First-principles data

BaCo2Ga5 [Immm], (010) surface, 13.7 Å film; r2SCAN meta-GGA; surface energy 1.1 J/m²
Cd(NH3)2B6O10N2H6 [Fdd2, orthorhombic], (100) surface, O (out of CdN2O2) termination above B (out of NH3BO), O, B, half a layer of H, half a layer of O, half a layer of H, NH3O (out of NH3BO), HB, CdN2O (out of CdN2O2) and HB; r²SCAN+rVV10; surface energy 0.8 J/m²
YScGeO5 [C2/c, monoclinic], (11-2) surface, O termination above O and O; r2SCAN meta-GGA; surface energy 0.8 J/m²
Sn3SeTe2 [P-3m1, trigonal], (11-20) surface, 4.4 Å thick film; DFT (PBEsol); surface energy 0.3 J/m²
CsRbZrTe3 [Pbcm, orthorhombic], (211) surface; r2SCAN meta-GGA (remark: perhaps lowered by a distortion); surface energy 0.2 J/m²
FeCo3Al2 [P4/mmm, tetragonal], (100) surface, half a layer of Co termination above FeAl2; r2SCAN meta-GGA; surface energy 2.8 J/m²
BiNiVO5 [P-1, triclinic], (01-1) surface; r²SCAN+U; surface energy 0.7 J/m²
ordered Hf0.25Zr0.75O2 [I-42m, tetragonal], (105) surface; r2SCAN meta-GGA; surface energy 1.5 J/m²
BeB9O13(OH)3 [P1, triclinic], (001) surface; r2SCAN meta-GGA; surface energy 0.7 J/m²
BaAl4S7 [Pmn21], (110) surface, ending in S over Ba; r2SCAN meta-GGA; surface energy 0.7 J/m²
RuO2 [I41/amd, tetragonal], (102) surface; r2SCAN meta-GGA; surface energy 1.1 J/m²
Fe4Co [Fmmm, orthorhombic], (001) surface, 9.9 Å thick film; r²SCAN+rVV10; surface energy 2.9 J/m²
Ag2Au2In [C2/m, monoclinic], (112) surface; r2SCAN meta-GGA; surface energy 0.8 J/m²
HfPd2Ag3 [P4/mmm, tetragonal], (001) surface; DFT (PBEsol); surface energy 1.3 J/m²
Cr3C2 [Cmcm, orthorhombic], (110) surface, 10.7 Å thick film; r2SCAN meta-GGA; surface energy 3.1 J/m²
BaC4O4 [I4/mcm, tetragonal], (100) surface, 2 O termination above 2 C; r2SCAN meta-GGA; surface energy 0.3 J/m²
SrMg2As2 [P-3m1, trigonal], (0001) surface; r2SCAN meta-GGA; surface energy 0.7 J/m²
Ga2BiSb [I-42d], (116) surface; DFT (PBEsol); surface energy 0.5 J/m²
Mg2PdCu3 [R-3m, rhombohedral], (10-14) surface; r2SCAN meta-GGA; surface energy 1.4 J/m²
HgBiAs [P3m1, trigonal], (0001) surface; r²SCAN+rVV10; surface energy 0.4 J/m²
AcNiGa3 [I4mm, tetragonal], (110) surface, without spin polarization; r2SCAN meta-GGA; surface energy 1.1 J/m²
TiNbAs [Pnma, orthorhombic], (101) surface; r2SCAN meta-GGA; surface energy 1.8 J/m²
Zn3Ti2O7 [Cmc21, orthorhombic], (001) surface; r2SCAN meta-GGA (remark: may be polar); surface energy 2.3 J/m²
ScNb2O6 [P42/mnm, tetragonal], (110) surface; r2SCAN meta-GGA; surface energy 0.7 J/m²
InSbTe [Pnma, orthorhombic], (201) surface; r²SCAN+rVV10 (remark: may be polar); surface energy 0.5 J/m²
Zr5Te [C2/m, monoclinic], (001) surface; r2SCAN meta-GGA; surface energy 0.9 J/m²
NiRu3Ga4 [Pmmm, orthorhombic], (010) surface, without spin polarization; r2SCAN meta-GGA; surface energy 1.9 J/m²
Os2TaAl [Fm-3m, cubic], (211) surface; r2SCAN meta-GGA; surface energy 3.5 J/m²
TeSe [I4/mmm, tetragonal], (112) surface, TeSe termination above TeSe; r²SCAN+rVV10; surface energy 0.2 J/m²
CuZn2Al [Pmmn, orthorhombic], (100) surface, 8.6 Å thick film; DFT (PBEsol); surface energy 0.9 J/m²
Th3IrH4O4 [Amm2, orthorhombic], (100) surface; r2SCAN meta-GGA; surface energy 0.7 J/m²
KBa3Hf2Nb2O12 [P4/mmm, tetragonal], (001) surface; r²SCAN+rVV10; surface energy 1.2 J/m²